[HSE06] Ca2ClN (R-3m): net moment per formula unit = 0.00 μB
[r²SCAN] W4Si (I4/m): magnetic moment = 0.00 μB/formula unit
[r2SCAN+D4] CuBr-IV (P4/nmm): total spin moment = 0.00 μB/formula unit
[r2SCAN+rVV10] Pt2Se6V (P-3m1) (remark: another spin order may be lower): total magnetic moment per formula unit = 1.32 μB
[r²SCAN] Au3Pd8Pt (P-1): net magnetic moment = 2.28 μB/formula unit
[r²SCAN] Sc12Co6Pd (Im-3): net moment = 0.30 μB/formula unit
[r²SCAN] SbSmTe (I4/mmm) (remark: 4f moments left out): magnetic moment = 0.00 μB/formula unit
[HSE06+D3] AgAlSnTe4 (I-4): magnetic moment per formula unit = 0.00 μB
[r2SCAN+U] V3BO6 (Pnma): magnetic moment = 6.0 μB per formula unit
[r2SCAN-L] Fe5Ir (Cmmm): magnetic moment per formula unit = 13.63 μB
[r2SCANh] CuFeSe2 (P-42m) (remark: in its own antiferromagnetic order): magnetic moment = 0.00 μB per formula unit
[LDA] ZrVS4 (Cm) (remark: another spin order may be lower): magnetic moment = 1.03 μB per formula unit
[GAM] Co4Pt (I4/m): net magnetic moment = 7.81 μB/formula unit
[r2SCAN+U] Gd2Ni2O5 (P4/mmm): total magnetic moment = 0.00 μB/formula unit
[r²SCAN] Cu4Ni3Pd5 (P4/mmm) (remark: the magnetic order is undecided): magnetic moment = 2.79 μB/formula unit
[r²SCAN] MoNa3O4 (I-42m) (remark: another spin order may be lower): net moment per formula unit = 1.00 μB
[r2SCAN+U] MnO6Pb2Te (Fm-3m): total spin moment = 0.00 μB per formula unit
[LDA] AgFe2Ni3 (P4/mmm) (remark: another spin order may be lower): total spin moment = 6.78 μB/formula unit
[r²SCAN] CO2Sc3 (Immm): total spin moment = 0.00 μB/formula unit
[r2SCAN+rVV10] K4Pu3Te8Ti (R-3m): net moment per formula unit = 16.0 μB
[PBEsol] Co6Fe4MnNi5 (Fmmm) (remark: another spin order may be lower): magnetic moment = 25.89 μB/formula unit
[r2SCAN+rVV10] In31MnS32Te16 (Cm) (remark: the magnetic order is undecided): net magnetisation = 4.0 μB per formula unit
[r²SCAN] BaO9Ra3Sr (P4/nmm): total spin moment = 0.00 μB/formula unit
[r²SCAN] CrO40S8Ti7 (P1) (remark: the magnetic order is undecided): magnetic moment = 2.00 μB per formula unit